First-principles data

compound & symmetry & method & result \\
\hline
Ag1 Cu1 Mg1 Se4 Si1 & I$\bar{4}$ & SCAN+rVV10 & cell volume V (16 atoms) 368.6 Å³ \\
intermetallic EuPtGa & Pnma & PBE & unit cell volume 253.3 Å³; number of formula units Z 4 \\
Mg3 Se1 Te2 & I$\bar{4}$m2 & PBEsol & unit-cell volume (12 atoms) 369.4 Å³; volume per atom 30.79 Å³ \\
Na4HgTe2 & P4/mmm & r2SCAN+rVV10 & unit-cell volume 203.6 Å³; number of formula units Z 1 \\
Sr4Ir4AlGaSi2 & I4mm & HISS & unit cell volume 568.1 Å³; number of formula units Z 2; volume per atom 23.67 Å³ \\
intermetallic SrPdAl & P$\bar{6}$2m & PBEsol & volume of the conventional unit cell 195.1 Å³; number of formula units Z 3 \\
H2 Mg1 O4 Pt1 & P4$_{2}$/m & r2SCAN & volume of the conventional unit cell (32 atoms) 333.1 Å³; volume per atom 10.41 Å³ \\
B1 LaTe & - & PBE & unit cell volume 272.6 Å³; number of atoms in the cell 8 \\